DFT results

K5Ru8P9 [C2/m] by r²SCAN+rVV10 -> unit cell volume (Z = 2) 905.1 Å³, volume per atom 20.57 Å³
Hf2PtS3Se3 [Cm] by MACE-MPA-0+D3(BJ) (machine-learned potential) -> volume of the conventional unit cell 390.5 Å³, number of atoms in the cell 18